DFT results

- LaNi2B2 (C2/c): r2SCAN (remark: metallic, and in good metals electrons carry most of the heat) Wiedemann–Franz electronic thermal conductivity at 300 K 13 W m-1 K-1, B/G 2.91, longitudinal sound velocity vL 5.63 km s⁻¹, S-wave velocity VS 2.73 km s⁻¹, average sound velocity 3.07 km s⁻¹, Debye temp. 387 K, glass limit of κ_lat 1.1 W m-1 K-1
- Ca5Au4Ge (P4/mmm): PET-OMat-S (machine-learned potential) cell volume per atom 24.1 Å³/atom